Simulation summary

## 2H-NbLiS₂ [P6₃/mmc, hexagonal]
HSE06 with spin-orbit coupling results
ΔEg (smallest vertical gap minus band gap, HSE06 with SOC): 0.78 eV
Eg(HSE06) − Eg(HSE06+SOC): 0.00 eV

## skippenite (Bi₂TeSe₂)
HSE06 with spin-orbit coupling results
ΔEg (smallest vertical gap minus band gap, HSE06 with SOC): 0.04 eV
Eg(HSE06) − Eg(HSE06+SOC): 0.97 eV

## CuInGeS4 [I-4]
HSE06 with spin-orbit coupling results
ΔEg (smallest vertical gap minus band gap, HSE06 with SOC): 0.00 eV
Eg(HSE06) − Eg(HSE06+SOC): 0.00 eV